Simulation summary

| Formula | Symmetry | System | Theory | Result |
|---|---|---|---|---|
| alpha-Pd₃Nb | - | at 2 GPa | DFT (r2SCAN) | density of states within about 0.2 eV of the Fermi level 0.450 states/eV per atom; mean Fermi velocity 4.765 10⁵ m/s |
| Mo₃B₂ | P4/mbm | - | hybrid DFT (HSE06) | density of states within about 0.2 eV of the Fermi level 0.409 states/eV per atom |